DFT results

formula  space group  theory  result
La2Ni2Rh  Immm  r²SCAN  volume of the conventional unit cell 195.5 Å³; number of formula units Z 2
In5N2P2Sb  I-4m2  PET-OMat-S (machine-learned potential)  volume of the conventional unit cell 469.0 Å³; number of formula units Z 2; volume per atom 23.45 Å³
Zn3S2Se  P3m1  Stillinger-Weber (force field)  volume of the unit cell (Z = 2) 249.8 Å³
CB4Cl6O  R3m  HSE06+D3  unit cell volume (hexagonal axes, 36 atoms) 829.6 Å³; volume per atom 23.05 Å³